First-principles data

Compound	Symmetry	Case	Method	Remark	Result
amorphous 53.6TiO2·37.2GeO2·9.3Al2O3	-	-	r2SCAN+rVV10	a learned potential made the glass	vibrational entropy at 300 K 2.03 k_B per atom; zero-point energy 79.3 meV/atom
C14 CrBe2	-	-	DFT-r2SCAN	-	vibrational entropy (50 K) 0.6 J/(mol K); vibrational entropy (100 K) 4.8 J/(mol K); vibrational entropy (200 K) 21.0 J/(mol K); vibrational entropy (298 K) 38.4 J/(mol K); vibrational entropy (600 K) 80.7 J/(mol K); vibrational entropy (1000 K) 116.7 J/(mol K)
orthorhombic ordered Zr0.5Ti0.5Mo7	Cmmm, orthorhombic	-	DFT-r2SCAN	-	energy above hull 39 meV/atom; cohesive energy 5.61 eV/atom; states at Fermi level 0.50 per eV per atom; unenhanced Sommerfeld coefficient 9.36 mJ/(mol K²); density 9.65 g/cm³
tetragonal Na2Mg2AsP	P4mm, tetragonal	-	DFT-r2SCAN	-	isochoric heat capacity (50 K) 38.4 J/(mol K); isochoric heat capacity (100 K) 87.0 J/(mol K); isochoric heat capacity (200 K) 126.6 J/(mol K); isochoric heat capacity (298 K) 138.0 J/(mol K); isochoric heat capacity (600 K) 146.4 J/(mol K); isochoric heat capacity (1000 K) 148.8 J/(mol K)
Tl-2212 (Ba2CaCu2Tl2O8)	-	at 16 GPa	PBEsol+DMFT	-	electronic heat capacity coefficient γ 4.20 mJ/(mol K²)
tetragonal ZrWCoSi2	I-4m2, tetragonal	-1.5% biaxial strain in the (001) plane	PBEsol+DMFT	-	electronic heat capacity coefficient γ 24.135 mJ/(mol K²)
orthorhombic YMgO	Cmce, orthorhombic	-	r2SCAN, quasi-harmonic to first order, at constant pressure, with the electrons' part, if any	-	heat capacity at constant pressure at 300 K by r2SCAN 66.3 J/(mol K)
tetragonal MgHfZr	I4mm, tetragonal	-	DFT-r2SCAN	-	energy above hull 28 meV/atom; cohesive energy 4.58 eV/atom; states at Fermi level 0.55 per eV per atom; unenhanced Sommerfeld coefficient 3.90 mJ/(mol K²); density 7.07 g/cm³; formation energy with spin-orbit coupling 0.009 eV/atom
Ag3CuIn4Te8	P-4	-	r2SCAN+rVV10	-	vibrational entropy (50 K) 162 J/(mol K); vibrational entropy (100 K) 346 J/(mol K); vibrational entropy (200 K) 590 J/(mol K); vibrational entropy (298 K) 744 J/(mol K); vibrational entropy (600 K) 1019 J/(mol K); vibrational entropy (1000 K) 1222 J/(mol K)
hexagonal SrGaSn	P6_3/mmc, hexagonal	-	DFT-r2SCAN	-	vibrational entropy (50 K) 19.5 J/(mol K); vibrational entropy (100 K) 52.5 J/(mol K); vibrational entropy (200 K) 97.5 J/(mol K); vibrational entropy (298 K) 126.3 J/(mol K); vibrational entropy (600 K) 177.6 J/(mol K); vibrational entropy (1000 K) 215.7 J/(mol K)
amorphous W72Y15N13	-	-	DFT-r2SCAN	a learned potential made the glass; the alloy has partly unmixed	states at Fermi level 0.61 per eV per atom; bare Sommerfeld coefficient 1.7 ×10⁻⁴ k_B/K per atom
orthorhombic CaCu3O4	Cmmm, orthorhombic	-1.5% uniaxial strain along [010], other dimensions held	PBEsol+DMFT	-	electronic heat capacity coefficient γ 25.192 mJ/(mol K²)
triclinic Ti4Ta2NbMo2	P-1, triclinic	-	DFT-r2SCAN	-	energy above hull 44 meV/atom; cohesive energy 5.86 eV/atom; states at Fermi level 1.15 per eV per atom; unenhanced Sommerfeld coefficient 24.30 mJ/(mol K²); density 9.14 g/cm³; formation energy with spin-orbit coupling -0.048 eV/atom
tetragonal YFe2GeSi	I4mm, tetragonal	-	DFT-r2SCAN	-	energy above hull 8 meV/atom; cohesive energy 4.93 eV/atom; states at Fermi level 0.27 per eV per atom; unenhanced Sommerfeld coefficient 3.20 mJ/(mol K²); density 6.20 g/cm³
Ag3Sn with Sb substituted for 1 of the 6 Sn atoms	-	-	DFT-r2SCAN	-	volume change on forming from the elements -5.49 %; heat of formation -0.00421 eV/atom; energy above competing phases 0.0080 eV/atom
rhombohedral Ba7Fe5Ge2O20	R-3m, rhombohedral	-	r2SCAN+U	-	energy above hull 12 meV/atom; states at Fermi level 0.06 per eV per atom; unenhanced Sommerfeld coefficient 5.1 mJ/(mol K²); density 5.97 g/cm³
hexagonal Yb5Si3C	P6_3/mcm, hexagonal	-	DFT-r2SCAN	-	energy above hull 142 meV/atom; cohesive energy 4.01 eV/atom; states at Fermi level 1.32 per eV per atom; unenhanced Sommerfeld coefficient 28.08 mJ/(mol K²); density 8.28 g/cm³; formation energy with spin-orbit coupling -0.538 eV/atom
tetragonal VCo3Ni4	I4/mmm, tetragonal	-	PBEsol+DMFT	-	electronic heat capacity coefficient γ 91.92 mJ/(mol K²)
cubic NiPtZn2	Fm-3m, cubic	-	DFT-r2SCAN	-	energy above hull 31 meV/atom; cohesive energy 3.74 eV/atom; states at Fermi level 0.38 per eV per atom; unenhanced Sommerfeld coefficient 3.56 mJ/(mol K²); density 12.27 g/cm³; formation energy with spin-orbit coupling -0.408 eV/atom
tetragonal Al2SiO	I-42d, tetragonal	-	DFT-r2SCAN	-	vibrational entropy (50 K) 5.6 J/(mol K); vibrational entropy (100 K) 20.4 J/(mol K); vibrational entropy (200 K) 54.4 J/(mol K); vibrational entropy (298 K) 84.0 J/(mol K); vibrational entropy (600 K) 146.4 J/(mol K); vibrational entropy (1000 K) 195.6 J/(mol K)
monoclinic Sc3Sb2O2	C2/m, monoclinic	-	DFT-r2SCAN	-	energy above hull 98 meV/atom; cohesive energy 5.54 eV/atom; states at Fermi level 0.15 per eV per atom; unenhanced Sommerfeld coefficient 2.38 mJ/(mol K²); density 5.00 g/cm³; formation energy with spin-orbit coupling -2.272 eV/atom
stannite-type Ag2ZnSnS4	-	-	DFT-r2SCAN	-	vibrational entropy (50 K) 56.0 J/(mol K); vibrational entropy (100 K) 121.6 J/(mol K); vibrational entropy (200 K) 223.2 J/(mol K); vibrational entropy (298 K) 294.4 J/(mol K); vibrational entropy (600 K) 427.2 J/(mol K); vibrational entropy (1000 K) 528.0 J/(mol K)
monoclinic Sr4SiSe2	C2/m, monoclinic	-	PET-MAD, harmonic, at constant volume, on a structure that the potential relaxed and DFT didn't	-	harmonic heat capacity at 298 K by a learned potential 169.4 J/(mol K)
orthorhombic WMoBeB	Amm2, orthorhombic	-	DFT-r2SCAN	-	energy above hull 0.0 meV/atom; cohesive energy 6.32 eV/atom; states at Fermi level 0.39 per eV per atom; unenhanced Sommerfeld coefficient 3.68 mJ/(mol K²); density 11.52 g/cm³; formation energy with spin-orbit coupling -0.409 eV/atom
amorphous 50Al2O3·38.7HfO2·11.3Sc2O3	-	-	r2SCAN+rVV10	a learned potential made the glass	vibrational entropy at 300 K 1.89 k_B per atom; zero-point energy 81.9 meV/atom
orthorhombic SmFeC2	Amm2, orthorhombic	-	DFT-r2SCAN	-	states at Fermi level 0.02 per eV per atom; unenhanced Sommerfeld coefficient 0.20 mJ/(mol K²); density 7.30 g/cm³; net moment without 4f moments 0.00 μB per formula unit
Hf3Ga4	Cmcm	-	DFT-r2SCAN	-	energy above hull 51 meV/atom; cohesive energy 4.87 eV/atom; states at Fermi level 0.43 per eV per atom; unenhanced Sommerfeld coefficient 7.07 mJ/(mol K²); density 10.82 g/cm³; formation energy with spin-orbit coupling -0.522 eV/atom
tetragonal Y2MgPd3Ge4	P-4m2, tetragonal	-	DFT-r2SCAN	-	energy above hull 40 meV/atom; cohesive energy 4.54 eV/atom; states at Fermi level 0.32 per eV per atom; unenhanced Sommerfeld coefficient 7.6 mJ/(mol K²); density 7.21 g/cm³
tetragonal VPt	P4/mmm, tetragonal	-	DFT-PBEsol	doubtful: the smearing may have much effect on the result	heat capacity at constant pressure at 300 K 48.40 J/(mol K); entropy at 298.15 K 63.38 J/(mol K)
orthorhombic Ac3AgHg2	Cmmm, orthorhombic	-	DFT-r2SCAN	-	energy above hull 0.0 meV/atom; cohesive energy 2.86 eV/atom; states at Fermi level 0.83 per eV per atom; unenhanced Sommerfeld coefficient 11.70 mJ/(mol K²); density 10.25 g/cm³; formation energy with spin-orbit coupling -0.500 eV/atom
TiNi2Pd3	Cmmm	-	DFT-r2SCAN	-	energy above hull 95 meV/atom; cohesive energy 4.73 eV/atom; states at Fermi level 0.79 per eV per atom; unenhanced Sommerfeld coefficient 11.16 mJ/(mol K²); density 9.97 g/cm³
NaLi4Pa3Se8	R-3m	-	DFT-r2SCAN	-	energy above hull 31 meV/atom; cohesive energy 4.45 eV/atom; states at Fermi level 0.41 per eV per atom; unenhanced Sommerfeld coefficient 15.4 mJ/(mol K²); density 6.00 g/cm³; formation energy with spin-orbit coupling -1.531 eV/atom